compound & symmetry & functional & density [g/cm3] & energy above the convex hull of competing phases [meV per atom] & cohesive energy [eV atom⁻¹] \\
\hline
boron antimonide (BSb) & F-43m & r2SCAN+rVV10 & 6.13 & 301 & 4.22 \\